{"compound": "a-Y0.4O0.6", "system": "Vac(Y) center, mean over sites", "method": "r2SCAN meta-GGA", "remark": "the same calculation in HSE06 failed its lab check; a learned potential made the glass", "double acceptor level (-/2-) above E_v [eV]": 0.98, "triple acceptor level (2-/3-) above E_v [eV]": 0.92, "transition level (-/3-) above E_v [eV]": 0.95}
{"compound": "UMo13P9", "space_group": "P-6m2", "method": "r2SCAN meta-GGA", "imaginary dielectric function ε_2(633 nm)": 23}
{"compound": "La2Ir4ZnP3", "space_group": "P-4m2", "method": "r2SCAN meta-GGA", "bare plasma frequency ω_pl [eV]": 3.13, "r.m.s. Fermi speed [×10⁵ m/s]": 4.01, "figure of merit ρ_0λ [×10⁻¹⁶ Ω m²]": 21.7, "minimum plasma energy ħω_p [eV]": 1.90, "Drude plasma energy (maximum over directions) [eV]": 3.59, "product of bulk resistivity and mean free path (ρ_0λ) along the optimal axis [×10⁻¹⁶ Ω m²]": 16.7}
{"compound": "CrNbF6", "space_group": "I4/mmm", "method": "r2SCAN+U", "number of 3d electrons per chromium atom in filled states": 4.2, "occupied Cr 3d band centre relative to the VBM [eV]": -2.10, "number of 4d electrons per niobium atom in filled states": 2.5, "occupied Nb 4d band centre relative to the VBM [eV]": -5.60, "number of 2p electrons per fluorine atom in filled states": 5.6, "occupied F 2p band centre relative to the VBM [eV]": -6.79}
{"compound": "C12H14Cl6N2Pu", "space_group": "P-1", "method": "r2SCAN+rVV10", "number of 5f electrons per plutonium atom in filled states": 4.9, "occupied Pu 5f band centre relative to the VBM [eV]": -1.08, "number of 2p electrons per carbon atom in filled states": 2.8, "occupied C 2p band centre relative to the VBM [eV]": -4.99, "number of 3p electrons per chlorine atom in filled states": 5.4, "occupied Cl 3p band centre relative to the VBM [eV]": -1.68}
{"compound": "ScNbIr2Sb2", "space_group": "Pmn21", "method": "r2SCAN meta-GGA", "largest electro-optic tensor element r_ij [pm/V]": 0.65, "(n³r)_max [pm/V]": 41.3, "maximum electro-optic figure of merit n³r/ε (ε along the field) [pm/V]": 1.81}
{"compound": "wurtzite-stannite Cu2CdSiSe4", "method": "r2SCAN meta-GGA", "c_v at 298 K [J/(g K)]": 0.319}
{"compound": "AuNbS3", "space_group": "P21/m", "method": "DFT-LDA", "remark": "doubtful: it includes the strain energy of another functional's geometry", "ΔH_f [eV atom⁻¹]": -0.7}
{"compound": "HfTiPd", "space_group": "Pnma", "method": "SevenNet-0 (machine-learned potential)", "arithmetic mean of the Voigt and Reuss shear moduli [GPa]": 8.93, "E_VRH [GPa]": 26.22, "highest zone-center phonon frequency of the computed cell [cm-1]": 213.7, "Poisson's ratio (Voigt–Reuss–Hill average)": 0.468, "aggregate compressional wave velocity V_P [km s⁻¹]": 3.870, "isotropic aggregate V_S [km s⁻¹]": 0.949}
{"compound": "MgGa2VO6", "space_group": "P1", "method": "r2SCAN+U", "convex hull distance ΔE_hull [meV per atom]": 63, "mass density [g/cm3]": 5.25}
{"compound": "Eu2OI2", "space_group": "Ibam", "method": "r2SCAN+rVV10", "magnetic moment [μB per atom]": 2.8}
{"compound": "RuTa3S6", "space_group": "P6322", "method": "r2SCAN meta-GGA", "⟨ε_2^inter⟩ (800–2500 nm)": 13}
{"compound": "Ta(110) deposited on LaRhO3(100), coincidence cell 2", "method": "r2SCAN+rVV10", "remark": "this method failed a lab check: work of separation", "work of interfacial separation [J m-2]": 5.11}
{"compound": "ZrGeMoO6", "space_group": "P42nm", "method": "r2SCAN+U", "maximum spin moment within an atomic sphere [Bohr magnetons]": 1.12, "total energy of the lowest non-AM ordering minus that of the lowest AM ordering [meV per magnetic atom]": -10}
{"compound": "Y3LuC3", "space_group": "Cc", "method": "HSE06 hybrid DFT", "calculated band gap [eV]": 1.1}
{"compound": "Nb3Pt(100) deposited on 4H SiC(11-20)", "method": "r2SCAN+rVV10", "shortest nearest-neighbour distance across the interface [Å]": 2.03, "interface dipole [eV]": -1.28}
{"compound": "ordered AgBiSe0.5S1.5", "space_group": "Imm2", "method": "r2SCAN meta-GGA", "convex hull distance ΔE_hull [meV per atom]": 49, "cohesive energy per atom [eV atom⁻¹]": 2.98, "mass density [g/cm3]": 7.22, "SOC-corrected formation energy [eV atom⁻¹]": -0.200}
{"compound": "ThFe2SiC", "space_group": "Cmcm", "method": "r2SCAN meta-GGA", "magnetic moment [μB per atom]": 0.0}
{"compound": "CaAgAs", "space_group": "P-62m", "method": "r2SCAN meta-GGA", "shear modulus [GPa]": 40.5, "Young's modulus E [GPa]": 101, "Poisson coefficient": 0.25, "mass density [g/cm3]": 5.77, "bulk modulus B [GPa]": 66.6, "universal anisotropic index": 0.01}
{"compound": "Rh4ZnAl5", "space_group": "P4/mmm", "method": "r2SCAN meta-GGA", "shortest Rh–Al distance [Å]": 2.54, "shortest Zn–Al distance [Å]": 2.66}
{"compound": "YGe(001) deposited on Ge2Sb2Te5(0001)", "method": "r2SCAN+rVV10", "shortest nearest-neighbour distance across the interface [Å]": 2.73, "interface dipole [eV]": -1.11}
{"compound": "Y6SbTe3S2", "space_group": "C2/m", "method": "r2SCAN+rVV10", "mean Y Bader volume [Å^3]": 16.6, "mean Sb Bader volume [Å^3]": 39.1, "mean Te Bader volume [Å^3]": 39.8, "mean S Bader volume [Å^3]": 28.6}
{"compound": "Y5SnBi4", "space_group": "I4/m", "method": "r2SCAN+rVV10", "average volume per atom [Å³ per atom]": 31}
{"compound": "LaLuCo2Si2", "space_group": "Imma", "system": "-1.2% uniaxial strain along [100]", "method": "r2SCAN meta-GGA", "remark": "doubtful: two programs disagree under PBEsol", "uniaxial stress (tension positive) [GPa]": -2.578}
{"compound": "NbV8Al2", "space_group": "C2/m", "method": "r2SCAN meta-GGA", "shear modulus [GPa]": 58.0, "Young's modulus E [GPa]": 150, "Poisson coefficient": 0.30, "mass density [g/cm3]": 5.82, "bulk modulus B [GPa]": 122, "universal anisotropic index": 0.30}
{"compound": "In4Se3", "space_group": "Pnnm", "system": "F on Se's site, site 4g at 0.34 0.42 0, in the growth that favours it most", "method": "r2SCAN+rVV10 with HSE06 band edges", "formation energy (E_F = E_g/2) [eV]": 0.52}
{"compound": "KLiZnSe2", "space_group": "I-4m2", "method": "GGA-PBEsol", "lowest q = 0 optical phonon frequency ν_opt (minus sign if imaginary) [cm-1]": 79.88, "average high-frequency dielectric constant": 5.313, "orientationally averaged refractive index in the long-wavelength limit": 2.305}
{"compound": "SiGe", "space_group": "P63mc", "system": "neutral Si vacancy (site 1 of 3), 36-atom cell", "method": "TM", "remark": "doubtful: the moment doesn't fit the electron count, so bands are partly filled on this k-mesh", "total magnetic moment per cell [Bohr magnetons]": 0.629, "highest spin magnetic moment among all atomic sites [Bohr magnetons]": 0.143}
{"compound": "RuAsTe", "space_group": "P21/c", "method": "r2SCAN shifted to the HSE06 gap", "n(0)": 4.31, "high-frequency dielectric constant ε_∞": 18.6, "optical constant n at 589 nm": 5.09, "birefringence in the long-wavelength limit": 0.166, "optical anisotropy Δn (589 nm)": 0.585, "direct optical absorption onset E_onset at 1 μm⁻¹ [eV]": 1.38}
{"compound": "MgMoPt6", "space_group": "P4/mmm", "method": "r2SCAN meta-GGA", "fractional change in magnetic moment per fractional change in volume": 2.28, "bulk modulus B [GPa]": 239}
{"compound": "silver indium tungstate (AgInW2O8)", "space_group": "P2/c", "system": "Mg(In) center, in the growth that favours it most", "method": "r2SCAN with HSE06 band edges", "remark": "further charges may be stable", "defect formation energy of the 0 charge state for E_F at the valence band edge [eV]": 1.33, "defect formation energy of the -1 charge state for E_F at the valence band edge [eV]": 2.00}
{"compound": "a-Ti0.3333O0.6667", "system": "Cu(i) center", "method": "HSE06 hybrid DFT", "remark": "this method missed its lab check; a learned potential made the glass", "σ of the vertical level E − E_V over sites, q = +3 → +2 [eV]": 0.21, "σ of the vertical level E − E_V over sites, q = +2 → +1 [eV]": 0.22, "σ of the vertical level E − E_V over sites, q = +1 → +2 [eV]": 0.28}